crystal & space group & method & remark & magnetic moment [μB per formula unit] \\
\hline
CdF6Rh & R-3, rhombohedral & r2SCAN & the magnetic order is undecided & 1.00 \\